DFT results

We ran r²SCAN+rVV10 on a film of LaPt2(100) on SnO(001) (remark: this method failed a lab check: work of separation) and found that its work of interfacial separation is 1.36 J/m2.
When In6Al2N3As5 (R3m) is calculated with r²SCAN, the mean atomic volume is 21.8 Å^3/atom.